Compound; Space group; Case; Functional; Remark; Result; expt.
Au2Sr3; #148; neutral Sr monovacancy, site 3a at 0 0 0, Sr-rich; r²SCAN; -; defect formation energy without geometry optimisation 1.41 eV; -
cubic Ca3SnO(100) deposited on tetragonal SrO2(001); -; -; r2SCAN+rVV10; -; "work of separation 0.729 J/m2; minimum distance across the interface d_min 2.22 Å; interface dipole (ID) 0.139 eV"; -
Fe0.25La0.75Pd3; #221; random solid solution; r²SCAN; -; "average sphere-integrated spin moment magnitude per Fe atom 3.69 μ_B; average sphere-integrated spin moment magnitude per Pd atom 0.06 μ_B"; -
CsCdClBr2; P21/m; -; GGA-PBEsol; without LO-TO splitting; highest Γ-point phonon frequency 250 cm^-1; -
γ-NH4Br; P4/nmm; -; r2SCAN+rVV10 shifted to the HSE06 gap; -; "index of refraction at 589 nm for light polarized perpendicular to the c-axis 1.76; refractive index n_c at 589 nm 1.74"; "NH4Br (cubic, Pm-3m): refractive index 1.712 (at 589 nm, 298 K); NH4Br (solid, Pm-3m): refractive index 1.711 (at 589 nm, cubic)"
GaMgS4Y; #74; -; r2SCAN with spin–orbit coupling; -; "SO split-off energy 0.091 eV; energy separation of the spin-split valence bands 0.00 meV; valence-band spin-splitting constant 0.00 eV Å; spin splitting Δ_CB 0.00 meV; linear spin-splitting coefficient of the conduction band 0.00 eV Å"; -
cubic ScAs(100) deposited on tetragonal Ca4P2O(001); -; -; r2SCAN+rVV10; this method failed a lab check: work of separation; work of separation 0.715 J/m2; -
Ni4Ti3; #148; Zr-for-Ti substitution, 1 in 12; GGA-PBEsol; -; average DOS within approximately ±0.4 eV of the Fermi level 0.861 states/eV per atom; -
Ru2AlGe; Fm-3m; -; r²SCAN; -; net magnetic moment μ 0.00 μB per atom; -
As4Ni3PdTi2Zr; #6; -; r²SCAN; -; "plasma frequency 0.86 eV; rms band velocity at the Fermi level 1.63 ×10⁵ m/s; λ × ρ_0 118 ×10⁻¹⁶ Ω m²; minimum unscreened plasma frequency 0.65 eV; largest principal value of ω_p 0.98 eV; resistivity–mean free path product along the best axis 88.8 ×10⁻¹⁶ Ω m²"; -
K2PbCd2Te4; C2/m; -; MACE-MPA-0+D3(BJ) (machine-learned potential); -; ΔE_f -0.64 eV atom⁻¹; -
Co3Pd; #194; -; r²SCAN; -; "elastic shear modulus 78.6 GPa; elastic modulus (E) 209 GPa; transverse contraction ratio 0.33; crystal density 9.89 g/cm3; K 204 GPa; universal anisotropy index A^U 0.34"; -
Cs2Sr2NpO6; C2/m; -; r²SCAN; -; "ΔE_hull 21 meV per atom; E_coh per atom 5.18 eV atom⁻¹; crystal density 5.46 g/cm3; ΔE_f with SOC -2.813 eV atom⁻¹"; -
KCrO3Cl; P21/c; electrons; r2SCAN with spin–orbit coupling; The electrons are so heavy that they may hop rather than move in bands, which the calculation assumes; "maximum PF/τ at 300 K 4.2 ×10¹⁰ W/(m K² s); maximum PF/τ at 600 K 4.6 ×10¹⁰ W/(m K² s)"; -
Ba3Cu2Pd7; #166; -; r²SCAN; -; "real dielectric function ε_1(633 nm) 3.0; imaginary part of the dielectric function at 633 nm 22"; -
BiSb3Te6; #166; -; HSE; -; calculated band gap of the monolayer 1.17 eV; -